First-principles data

With a dielectric-dependent hybrid with spin–orbit coupling, we obtain for β-Ga2O3/β-Al1.5In0.5O3 on β-Al1.5In0.5O3(001) a CBM of β-Al1.5In0.5O3 relative to β-Ga2O3 of 0.811 eV, a calculated band gap Eg of β-Ga2O3 of 5.037 eV and a calculated band gap Eg of β-Al1.5In0.5O3 of 6.105 eV.

With r²SCAN, we obtain for CaScPd6 (P4/mmm, No. 123) a L* value of 78, a colour parameter a* of -5, a colour coordinate b* of -5 and a C* (CIELAB color) of 7.

Calculations on Al2BiAs (I-42d, No. 122) with phonons at Γ and the response to a field (r2SCAN+rVV10) yield a total (electronic + ionic) dielectric constant passed to AMSET of 13.0 and an effective PO phonon energy ħω_PO of 39 meV.

Calculations on C14H11N3O4 (P2_1, No. 4) with r2SCAN+rVV10 yield an electron density-of-states effective mass of 5.0 mₑ, a Nc at 300 K of 2.8e+20 cm^-3, an E_CB2 − E_CB1 of 0.00 eV, a hole effective mass mp* of 2.8 mₑ, a m*_DOS,h of 6.8 mₑ and an effective DOS Nv (T = 300 K) of 4.5e+20 cm^-3.

With r2SCAN+U, we obtain for Fr2CuCr4O14·2H2O (P-1) a separation of the two highest valence bands in the VBM spin channel of 0.61 eV and a separation of the valence-band edges of the two spin channels of 0.28 eV.

With r²SCAN, we obtain for Ti4O5N (I2_12_12_1, No. 24) a calculated density of 4.46 g/cm³, a decomposition energy (negative if stable) of 99 meV per atom, a cohesive energy of the solid of 6.65 eV atom⁻¹ and a density of states at the Fermi level of 0.50 per eV per atom.

Calculations on the cubic La (110)/Ca2Nb2O7 (110) interface with r2SCAN+rVV10 (remark: this method failed a lab check: work of separation) yield an interfacial work of separation of 2.09 J m-2.

With r²SCAN, we obtain for strontium metaphosphate (P2_1/c, No. 14) a ΔE_hull of 0.0 meV per atom, a cohesive energy of the solid of 5.58 eV atom⁻¹ and a calculated density of 3.26 g/cm³. Experiment gives SrP2O6 (amorphous) a density of 3.15 g/cm³ (melt-quenched glass).

Calculations on a nickel atom occupying an iridium lattice site (Ni_Ir) in IrRh2Zn (I4/mmm, No. 139) (sublattice concentration 1/8) with r²SCAN yield an electronic density of states near the Fermi level (within about 0.4 eV) of 0.793 states/eV per atom.

Calculations on BaGeMoO5 (C2/c) with HSE06 yield a calculated Eg of 1.21 eV.

Calculations on K3GeSe3 (C2/m, No. 12) with r2SCAN+rVV10 yield a shear modulus of 12.6 GPa, an E of 31.6 GPa, a Poisson ratio of 0.25, a calculated density of 3.29 g/cm³, a bulk modulus B of 21.1 GPa and a universal anisotropy index A^U of 0.63. When K3GeSe3 (phase not stated) is measured, the density is 3.21 g/cm³ (single crystal, calculated from X-ray cell).

Calculations on Pt3CuSi5 (C2/c) with r²SCAN yield a platinum 5d density of states at the Fermi energy per eV per platinum atom of 0.14, a copper 3d density of states at the Fermi energy per eV per copper atom of 0.14 and a silicon 3p density of states at the Fermi energy per eV per silicon atom of 0.26.

With r²SCAN, we obtain for LaCuGeN (P4/nmm) a shear modulus of 64 GPa and an E of 163 GPa.

Calculations on the TiN/AlP (001) contact with r2SCAN with HSE06 band edges (remark: this method failed a lab check: a barrier's change between two contacts on one III–V crystal; this method failed a lab check: a barrier's change between two nitrides or other such compounds on Si or Ge) yield a Schottky barrier Φn of 0.836 eV and a Schottky barrier Φp of 1.42 eV.

Calculations on Tl2RhNp3O12 (P1, No. 1) with r2SCAN+U yield a magnetic moment of 0.00 Bohr magnetons per atom.

Calculations on Rb2LiVO4 (Cmc2_1, No. 36) (300 K) with r²SCAN yield a frequency at which the normalised accumulated lattice thermal conductivity reaches 50% of 43 cm-1 and a frequency at which the normalised accumulated lattice thermal conductivity reaches 90% of 179 cm-1.